Calculations on the cubic HfW2(100)/orthorhombic Sb2Se3(100) interface with r2SCAN+rVV10 (remark: this method failed a lab check: work of separation) yield a work of interfacial separation of 3.32 J m⁻².
With r2SCAN+rVV10, we obtain for the trigonal SrMg2N2(0001)/trigonal CaMg2N2(0001) interface a work of interfacial separation of 2.17 J m⁻², a shortest interatomic distance across the interface of 2.25 Å and a potential step due to the interface dipole of -0.129 eV.
Calculations on the tetragonal YSi2(001)/hexagonal WS2(0001) interface with r2SCAN+rVV10 (remark: this method failed a lab check: work of separation) yield a work of interfacial separation of 0.33 J m⁻².
With r2SCAN+rVV10, we obtain for the tetragonal CdGeAs2(101)/tetragonal MgSiAs2(101) interface, lattice match 2 a work of separation (WoS) of 1.66 J m⁻², a shortest interatomic distance across the interface of 2.35 Å and an interface dipole barrier of 0.17 eV.
Calculations on I-42d CuBSe2(101) on P42/nmc HfO2(100) with r2SCAN+rVV10 yield a work of interfacial separation of 0.83 J m⁻², a shortest interatomic distance across the interface of 1.94 Å and a potential step due to the interface dipole of 1.00 eV.
Calculations on the tetragonal CrO2(101)/rhombohedral TlBiTe2(0001) interface with r2SCAN+rVV10 (remark: this method failed a lab check: work of separation) yield a work of interfacial separation of 0.53 J m⁻².
Calculations on the tetragonal PbTiO3(100)/monoclinic AlNbO4(001) interface with r2SCAN+rVV10 yield a work of interfacial separation of 1.76 J m⁻², a shortest interatomic distance across the interface of 1.96 Å and a potential step due to the interface dipole of -0.656 eV.
With r2SCAN+rVV10, we obtain for CuAu(101) on top of tungsten carbide-structured MoC(10−10) a work of separation (WoS) of 2.97 J m⁻², a work of adhesion (capped at twice the metal surface energy) of 2.81 J m⁻², a contact angle (CA) of 0 deg and a separation between the metal and substrate slabs of 1.82 Å.
With r2SCAN+rVV10, we obtain for Cmcm SrSn(001) on Fm-3m NaF(100), fit 2 (remark: this method failed a lab check: work of separation) a work of interfacial separation of 0.379 J m⁻².
Calculations on F-43m CdTe(110) on R-3m KErTe2(10-14) with r2SCAN+rVV10 yield a work of interfacial separation of 0.409 J m⁻², a shortest interatomic distance across the interface of 2.90 Å and a potential step due to the interface dipole of 0.483 eV.
Calculations on the tetragonal PdSe(001)/cubic CsCl(100) interface with r2SCAN+rVV10 yield a work of interfacial separation of 0.46 J m⁻², a shortest interatomic distance across the interface of 2.45 Å and a potential step due to the interface dipole of 2.55 eV.
With r2SCAN+rVV10, we obtain for Ag(111) on top of ilmenite-structured MgTiO3(0001) (remark: this method failed a lab check: a work of adhesion's change between two substrates) a work of separation (WoS) of 0.72 J m⁻², a work of adhesion (capped at twice the metal surface energy) of 0.72 J m⁻² and a contact angle (CA) of 115 deg.
With r2SCAN+rVV10, we obtain for the hexagonal GaN(11-20)/c-BN(110) interface a work of interfacial separation of 0.742 J m⁻², a shortest interatomic distance across the interface of 1.56 Å and a potential step due to the interface dipole of -0.647 eV.
Calculations on the tetragonal HfSiS(001)/post-perovskite CaPtO3(110) interface with r2SCAN+rVV10 (remark: this method failed a lab check: work of separation) yield a work of interfacial separation of 1.65 J m⁻².
Calculations on the monoclinic Al2O3(100)/hexagonal CuScO2(11-20) interface with r2SCAN+rVV10 yield a work of interfacial separation of 1.07 J m⁻², a shortest interatomic distance across the interface of 1.96 Å and a potential step due to the interface dipole of 0.841 eV.
Calculations on the cubic TaN(100)/hexagonal PdTe(10-11) interface with r2SCAN+rVV10 yield a work of interfacial separation of 2.04 J m⁻², a shortest interatomic distance across the interface of 2.16 Å and a ΔΦ (TaN relative to PdTe) of -1.85 eV.
Calculations on Fm-3m NdTe(100) on Fd-3m Y2Ti2O7(100) with r2SCAN+rVV10 (remark: this method failed a lab check: work of separation) yield a work of interfacial separation of 1.03 J m⁻².
Calculations on In(101) on top of wolframite-structured InTaO4(−111) with r2SCAN+rVV10 (remark: this method failed a lab check: a work of adhesion's change between two substrates) yield a work of separation (WoS) of 0.76 J m⁻², a work of adhesion (capped at twice the metal surface energy) of 0.76 J m⁻² and a contact angle (CA) of 63 deg.
Calculations on a bilayer of PtI4 with r2SCAN+rVV10 yield an interlayer separation energy of 0.268 J m⁻², an interfacial shear stiffness of 15.0 GPa/nm and an interlayer distance between facing atomic planes of 1.235 Å.
Calculations on the cubic YZn(111)/orthorhombic SrCaSn(001) interface with r2SCAN+rVV10 (remark: this method failed a lab check: work of separation) yield a work of interfacial separation of 1.62 J m⁻².
Calculations on the hexagonal ZnS(10-10) [4H polytype]/perovskite KMgH3(100) interface with r2SCAN+rVV10 yield a work of interfacial separation of 0.75 J m⁻², a shortest interatomic distance across the interface of 1.63 Å and a potential step due to the interface dipole of 2.26 eV.
With r2SCAN+rVV10, we obtain for I-42d AgAlTe2(110) on Pnnm Bi2O2S(021) a work of interfacial separation of 0.51 J m⁻², a shortest interatomic distance across the interface of 1.71 Å and a potential step due to the interface dipole of 1.03 eV.
With r2SCAN+rVV10, we obtain for the orthorhombic Sr2Si(100)/rhombohedral BaSiF6(10-10) interface a work of interfacial separation of 0.41 J m⁻², a shortest interatomic distance across the interface of 2.47 Å and a potential step due to the interface dipole of 0.14 eV.
Calculations on the cubic VN(100)/cubic ScPt3(100) interface with r2SCAN+rVV10 yield a work of interfacial separation of 2.83 J m⁻², a shortest interatomic distance across the interface of 2.09 Å and a ΔΦ (VN relative to ScPt3) of -0.851 eV.